Computed values

monazite-type bismuth(III) arsenate, As self-interstitial (Asᵢ) by r2SCAN with HSE06 band edges -> number of singly occupied orbitals in the +5 charge state 0.00, number of singly occupied orbitals in the +3 charge state 0.00, number of singly occupied orbitals in the +1 charge state 0.00, number of singly occupied orbitals in the 0 charge state 1, number of singly occupied orbitals in the -1 charge state 0.00
BaSi₇N₁₀ (#7), N self-interstitial (Nᵢ) by r2SCAN with HSE06 band edges -> number of singly occupied orbitals in the +2 charge state 1, number of singly occupied orbitals in the +1 charge state 2, number of singly occupied orbitals in the 0 charge state 1, number of singly occupied orbitals in the -1 charge state 0.00, number of singly occupied orbitals in the -3 charge state 0.00
rubidium lanthanum tungstate (RbLaW₂O₈) (#12), vanadium-for-W substitution, site 4i at 0.3 0 0.07 by r2SCAN with HSE06 band edges -> number of singly occupied orbitals in the +2 charge state 1, number of singly occupied orbitals in the +1 charge state 0.00, number of singly occupied orbitals in the -1 charge state 0.00, number of singly occupied orbitals in the -2 charge state 1
Sc₁₁Nb₃O₂₄ (#1), Sc-on-Nb antisite (Sc(Nb)), site 1a at 0.75 0.75 0.75 by r2SCAN with HSE06 band edges (remark: further charges may be stable) -> number of singly occupied orbitals in the 0 charge state 0.00, number of singly occupied orbitals in the -1 charge state 1, number of singly occupied orbitals in the -2 charge state 0.00
La₂Ta₃O₈S₂ (#58), C-for-O substitution (C(O)), site 4g at 0.13 0.55 0 by r2SCAN with HSE06 band edges (remark: further charges may be stable) -> number of singly occupied orbitals in the -1 charge state 1, number of singly occupied orbitals in the -2 charge state 0.00
barium trisulfide (BaS₃) (#113), Se-for-S substitution (Se(S)), site 2c at 0 0.5 0.21 by r2SCAN+rVV10 with HSE06 band edges (remark: further charges may be stable) -> number of singly occupied orbitals in the +1 charge state 1, number of singly occupied orbitals in the 0 charge state 0.00
sodium lutetium sulfide (NaLuS₂) (#166), S vacancy (V(S)) by r2SCAN with HSE06 band edges (remark: further charges may be stable) -> number of singly occupied orbitals in the +2 charge state 0.00, number of singly occupied orbitals in the +1 charge state 1, number of singly occupied orbitals in the 0 charge state 0.00
tetragonal SiS2 (I-42d), F on S's site by r2SCAN with HSE06 band edges -> number of singly occupied orbitals in the +1 charge state 0.00, number of singly occupied orbitals in the 0 charge state 1, number of singly occupied orbitals in the -1 charge state 0.00